Calculated properties

## delafossite CuAlO$_{2}$ (R$\bar{3}$m, rhombohedral), P = 6 GPa
DFT (PBEsol) results
S_298.15: 62.60 J/(mol K)
measured: CuAlO2 (R-3m) at ambient pressure: standard entropy = 67 J/(mol K) (298 K)

## ordered In$_{0.5}$Ga$_{0.5}$N (R3m, rhombohedral)
DFT (PBEsol) results
S_298.15: 39.54 J/(mol K)

## Ag$_{2}$H (P$\bar{3}$m1, trigonal)
DFT (PBEsol) results
S_298.15: 98.52 J/(mol K)

## AgAl (I4$_{1}$/amd, tetragonal)
PET-OMAD-S (machine-learned potential) results
S_298.15: 72.52 J/(mol K)

## Ga2PAs (P3m1)
PET-OMAD-S (machine-learned potential) results
S_298.15: 122.84 J/(mol K)

## fcc Ca (Fm$\bar{3}$m, cubic), P = 1.5 GPa
DFT (PBEsol) results
S_298.15: 40.42 J/(mol K)
measured: Ca (α, Fm-3m) at ambient pressure: standard entropy = 9.9 cal/(mol K) (298 K)

## ordered AlAs$_{0.5}$P$_{0.5}$ (R$\bar{3}$m, rhombohedral)
DFT (PBEsol) results
S_298.15: 59.06 J/(mol K)

## matlockite-type BaFCl
DFT (PBEsol) results
S_298.15: 106.95 J/(mol K)

## AlB2-type NbB$_{2}$ (P6/mmm, hexagonal)
PET-OMAD-S (machine-learned potential) results
S_298.15: 40.65 J/(mol K)
measured: standard entropy = 37.66 J/(mol K) (298 K)

## PtS (P42/mmc), at 5 GPa
DFT (PBEsol) results
S_298.15: 55.22 J/(mol K)
measured: PtS (cooperite, P42/mmc) at ambient pressure: standard entropy = 55.1 J/(mol K) (298.15 K)

## KInSe2 (I4/mcm)
PET-OMAD-S (machine-learned potential) results
S_298.15: 172.68 J/(mol K)

## wurtzite BN, P = 16 GPa
DFT (PBEsol) results
S_298.15: 6.334 J/(mol K)
measured: BN (phase not stated) at ambient pressure: standard entropy = 14.8 J/(mol K) (298 K)

## GaBP$_{2}$ (P3m1, trigonal)
DFT (PBEsol) results
S_298.15: 75.44 J/(mol K)

## Ti$_{2}$CN (P4/mmm, tetragonal)
DFT (PBEsol) results
S_298.15: 52.68 J/(mol K)

## α-LiIO$_{3}$
DFT (PBEsol) results
S_298.15: 108.00 J/(mol K)

## SrGe2 (P-3m1)
PET-OMAD-S (machine-learned potential) results
S_298.15: 117.99 J/(mol K)